First-principles data

Cu2ZnSiTe2Se2 (#5) by HSE => N_v*K* for holes (HSE06) 1.0, smallest principal hole effective mass (HSE06) 0.38 m_e, HSE06 hole effective mass along the heaviest direction 0.85 m_e, smallest HSE06-calculated vertical energy distance from the hole band to the next band near the VB edge 0.07 eV, assured valence-band Fermi surface complexity factor N_v*K* from HSE06 1.0, assured DOS mass m_d* for holes from HSE06 0.51 m_e
Ca7ZrN6 (#72) by HSE => N_v*K* for holes (HSE06) 1.4, smallest principal hole effective mass (HSE06) 1.63 m_e, HSE06 hole effective mass along the heaviest direction 2.66 m_e, smallest HSE06-calculated vertical energy distance from the hole band to the next band near the VB edge 0.01 eV, assured valence-band Fermi surface complexity factor N_v*K* from HSE06 1.4, assured DOS mass m_d* for holes from HSE06 2.64 m_e
Cu2MgSiSe4 (#121) by HSE => N_v*K* for holes (HSE06) 1.0, smallest principal hole effective mass (HSE06) 0.78 m_e, HSE06 hole effective mass along the heaviest direction 0.97 m_e, smallest HSE06-calculated vertical energy distance from the hole band to the next band near the VB edge 0.05 eV, assured valence-band Fermi surface complexity factor N_v*K* from HSE06 1.0, assured DOS mass m_d* for holes from HSE06 0.82 m_e
Sr2PrInTe5 (#36), carriers: both by HSE (remark: without spin-orbit coupling) => N_v*K* for holes (HSE06) 2.4, assured valence-band Fermi surface complexity factor N_v*K* from HSE06 2.4, smallest HSE06-calculated vertical energy distance from the hole band to the next band near the VB edge 0.00 eV